Ca6Bi2S9 (calcium bismuth sulfide) in C2/c by r2SCAN+rVV10 => volume of the unit cell 1657 Å³, number of formula units Z 4, volume per atom 24.37 Å³
rubidium azide in R-3m by PET-OMAD-S (machine-learned potential) => volume of the unit cell (hexagonal axes, 12 atoms) 277.2 Å³
LaBiO2S in I4mm by r2SCAN+rVV10 => volume of the unit cell 184.5 Å³, number of atoms in the cell 10, volume per atom 18.45 Å³
body-centered cubic palladium by DFT-r2SCAN => volume of the unit cell 30.20 Å³, number of atoms in the cell 2
MnPt2Sb (manganese platinum antimonide) in I4/mmm by OFR2 => volume of the unit cell (8 atoms) 130.5 Å³
HfNb3O8 (hafnium niobium oxide) in P-42m by DFT-r2SCAN => volume of the unit cell 130.0 Å³, number of formula units Z 1
WRh3 in P63/mmc by SevenNet-0 (machine-learned potential) => volume of the unit cell 116.1 Å³, number of formula units Z 2
Rh5CuAl6 intermetallic in Immm by SevenNet-l3i5 (machine-learned potential) => volume of the unit cell 325.0 Å³, number of formula units Z 2
ZnPd2Si2 (zinc palladium silicide) in C2/m by r2SCAN-L => volume of the unit cell 162.6 Å³, number of atoms in the cell 10
Zr2PdCu intermetallic in P4/mmm by DFT-r2SCAN => volume of the unit cell (Z = 1) 71.57 Å³
MoRh3Zn2 intermetallic in P4/mmm by PET-OMat-S (machine-learned potential) => volume of the unit cell 84.74 Å³, number of atoms in the cell 6
tetragonal strontium acetylide by DFT-PBEsol => volume of the unit cell (6 atoms) 111.1 Å³, volume per atom 18.52 Å³
Sc8Fe2Al intermetallic in C2/m by DFT-r2SCAN => volume of the unit cell 472.8 Å³, number of atoms in the cell 22, volume per atom 21.49 Å³
Hf3TeSe5 in P31m by r2SCAN+D3(BJ) => volume of the unit cell (9 atoms) 237.8 Å³
Pb2CGe in P-4m2 by DFT-r2SCAN => volume of the unit cell 100.0 Å³, number of formula units Z 1
UNi4In intermetallic in F-43m by DFT-PBEsol => volume of the unit cell 331.3 Å³, number of atoms in the cell 24, volume per atom 13.81 Å³